formula; symmetry; functional; unit cell volume (Z = 1) [Å³]; volume per atom [Å³]
Hf8NiAg3; P4/mmm; PET-OMat-S (machine-learned potential); 240.4; 20.03